| Formula | Space group | Method | Remark | Result |
|---|---|---|---|---|
| RhIr6Pt | No. 225 | r²SCAN | - | cell volume per atom 14.3 Å³ per atom |
| AlAs on Ga3InAs3Sb at −1.5% strain, anion first, with Al–P pairs | - | VASP (LAK) | positive if it keeps its carrier in the second material | valence band offset 0.814 eV; CB offset 0.549 eV |